Task: estimate the PBE result for Pb2TiCrO6 (P4/mmm).
Answer: volume of the unit cell (Z = 1) 120.9 Å³

Task: estimate the PBEsol result for ordered PbGe$_{1.5}$Si$_{1.5}$ (No. 6).
Answer: cell volume V 202.7 Å³ and number of atoms in the cell 8

Task: estimate the PBEsol result for CdMn$_5$Se (No. 123).
Answer: unit cell volume 99.54 Å³ and number of atoms in the cell 7

Task: estimate the r2SCAN+U result for nickel chromite (NiCr$_2$O$_4$) (No. 46).
Answer: cell volume V 289.0 Å³ and number of formula units Z 4

Q: What does r2SCAN give for lithium antimonide (Li$_3$Sb) (No. 123)?
A: The unit cell volume (4 atoms) is 74.09 Å³ and the volume per atom is 18.52 Å³.

Task: estimate the r2SCAN result for CuGeAsTe (No. 160).
Answer: unit cell volume (hexagonal axes, Z = 3) 294.6 Å³

Task: estimate the MACE-MPA-0 (machine-learned potential) result for GeO8SnTi2 (P3, #143).
Answer: cell volume V 275.4 Å³ and number of formula units Z 1

Q: What does rVV10 give for Hf$_3$Te$_2$ (No. 139)?
A: The unit-cell volume (10 atoms) is 256.0 Å³.